Simulation summary

We ran PET-OMat-S+D3(BJ) (machine-learned potential) on a sheet of Sn2S3Se (space group Pmn2_1) (1-layer-thick film) and found that its cleavage energy is 0.3 J/m2. When a sheet of WSTe (space group P63mc) (3 layers) is calculated with PBE+D3(BJ), the cleavage energy is 0.9 J/m2. We ran MACE-MPA-0+D3(BJ) (machine-learned potential) on a sheet of SnSSe (space group C2/m) (1-layer-thick film) and found that its cleavage energy is 0.4 J/m2. When a sheet of NiSe (space group P4/nmm) (4-layer slab) is calculated with PBE+D3(BJ), the cleavage energy is 0.9 J/m2. When a sheet of WMoTe4 (space group C2/m) (1-layer-thick film) is calculated with PET-OMat-S+D3(BJ) (machine-learned potential), the cleavage energy is 0.6 J/m2. We ran PBE+D3(BJ) on a sheet of LiGaCl4 (space group C2/m) (1 layer) and found that its cleavage energy is 0.2 J/m2. When a sheet of BVCGe (space group R3m) (4-layer slab) is calculated with PBE+D3(BJ), the cleavage energy is 0.7 J/m2. We ran PBE+D3(BJ) on a sheet of NbSe2 (space group P6_3/mmc) (1-layer-thick film) and found that its cleavage energy is 0.6 J/m2. We ran vdW-DF-C09 on a sheet of Bi2Te3 (space group R-3m) (2-layer slab) and found that its cleavage energy is 0.4 J/m2. We ran PBE+D3(BJ) on a sheet of Hf2ZrSe6 (space group C2/m) (1-layer-thick film) and found that its cleavage energy is 0.5 J/m2. When a sheet of GeSSe (space group P3m1) (1-layer-thick film) is calculated with r2SCAN+D3(BJ), the cleavage energy is 0.3 J/m2. When a sheet of AsSbI6 (space group R3) (2-layer slab) is calculated with PBE+D3(BJ), the cleavage energy is 0.2 J/m2. We ran PBE+D3(BJ) on a sheet of In2SeS (space group P-3m1) (3 layers) and found that its cleavage energy is 0.3 J/m2. We ran MACE-MPA-0+D3(BJ) (machine-learned potential) on a sheet of berndtite (SnS2) (space group P-3m1) (2-layer slab) and found that its cleavage energy is 0.3 J/m2. When a sheet of Ga2SeS (space group P3m1) (1-layer-thick film) is calculated with PET-OMAD-S+D3(BJ) (machine-learned potential), the cleavage energy is 0.5 J/m2. When a sheet of BiSbS3 (space group Cm) (3 layers) is calculated with MACE-MPA-0+D3(BJ) (machine-learned potential), the cleavage energy is 0.3 J/m2. We ran LDA on a sheet of BAs (space group P6_3/mmc) (1-layer-thick film) and found that its cleavage energy is 0.2 J/m2. We ran rev-vdW-DF2 on a sheet of CdI2-type MgCl2 (2-layer slab) and found that its cleavage energy is 0.2 J/m2. We ran rev-vdW-DF2 on a sheet of graphite (C) (space group P63/mmc) (1 layer) and found that its cleavage energy is 0.4 J/m2. We ran PBE+D3(BJ) on a sheet of WSSe (space group R3m) (1-layer-thick film) and found that its cleavage energy is 0.6 J/m2. We ran PBE+D3(BJ) on a sheet of IrAsI (space group P3m1) (3-layer slab) and found that its cleavage energy is 0.8 J/m2. When a sheet of ZrNCl (space group R-3m) (2-layer slab) is calculated with LDA, the cleavage energy is 0.2 J/m2. We ran PBE+D3 on a sheet of Sn4SeS7 (space group P3m1) (1 layer) and found that its cleavage energy is 0.3 J/m2. When a sheet of WMoS3Se (space group Cm) (1-layer-thick film) is calculated with PET-MAD-S 1.6+D3(BJ) (machine-learned potential), the cleavage energy is 0.5 J/m2. We ran PET-OMat-S+D3(BJ) (machine-learned potential) on a sheet of SiP2 (space group Pbam) (3-layer slab) and found that its cleavage energy is 0.4 J/m2. We ran PBE+D3(BJ) on a sheet of CaBiS2F (space group P4/nmm) (1-layer-thick film) and found that its cleavage energy is 0.7 J/m2. We ran LDA on a sheet of alpha-GeSe (space group Pnma) (3 layers) (remark: doubtful) and found that its cleavage energy is 0.4 J/m2. We ran PBE+D3(BJ) on a sheet of Fe4SeTe3 (space group Amm2) (2 layers) and found that its cleavage energy is 0.6 J/m2. We ran PBE+D3(BJ) on a sheet of CrSiTe3 (space group R-3) (2-layer slab) and found that its cleavage energy is 0.4 J/m2. When a sheet of HfSnS2Se2 (space group P2/m) (2 layers) is calculated with PBE+D3(BJ), the cleavage energy is 0.4 J/m2. We ran vdW-DF-cx on a sheet of SnSTe (space group P3m1) (4 layers) and found that its cleavage energy is 0.4 J/m2. When a sheet of beta-GaS (space group P6_3/mmc) (1-layer-thick film) is calculated with PBE+D3(BJ), the cleavage energy is 0.3 J/m2.